DFT-r2SCAN predicts that Ba4Zn4N (#139) has an ε_2^inter(3 eV) of 5.8 and an ε_2^inter(5 eV) of 4.5.